Within LDA, S (Pm-3m, cubic) is found to have a volume of the unit cell of 16.12 Å³ and a number of atoms in the cell of 1.
Within PBE, Li8AlAs (P63mc, hexagonal) is found to have a volume of the unit cell of 337.4 Å³, a number of atoms in the cell of 20 and a volume per atom of 16.87 Å³.
Na2TaNbO6 (R3, rhombohedral) was studied in PBE, where its volume of the unit cell (hexagonal axes) equals 368.2 Å³ and its number of formula units Z equals 3.
Within PBEsol, Cs2RhF5 (P4/mmm, tetragonal) is found to have a volume of the unit cell (Z = 1) of 170.9 Å³ and a volume per atom of 21.36 Å³.
Within MACE-MPA-0 (machine-learned potential), CoFe (Cm, monoclinic) is found to have a volume of the unit cell (Z = 6) of 139.6 Å³ and a volume per atom of 11.63 Å³.
Within HSE06, Ti4Mo3 (Cm, monoclinic) is found to have a volume of the unit cell (14 atoms) of 224.6 Å³.
Within PET-MAD-S 1.6 (machine-learned potential), Ru2As2TeSe (P-1, triclinic) is found to have a volume of the unit cell of 227.9 Å³, a number of formula units Z of 2 and a volume per atom of 19.00 Å³.
Within r²SCAN, ScNbSb (I4/mmm) is found to have a volume of the unit cell (Z = 4) of 254.4 Å³ and a volume per atom of 21.20 Å³.
Within GFN1-xTB (tight binding), TiPtSe4 (P-3m1, trigonal) (remark: doubtful: it relaxed to a cell whose proportions differ from the given one's by over 8%) is found to have a volume of the unit cell (12 atoms) of 226.8 Å³.
Within PBE+D3(BJ), CuBr-IV is found to have a volume of the unit cell of 82.62 Å³ and a number of formula units Z of 2.
Ru4NiGe5 (C2/m, monoclinic) was studied in PBEsol, where its volume of the unit cell equals 267.8 Å³ and its number of atoms in the cell equals 20.
Within r2SCAN+U+rVV10, Rb2CuMnBr6 (P4/mnc, tetragonal) is found to have a volume of the unit cell (20 atoms) of 575.6 Å³.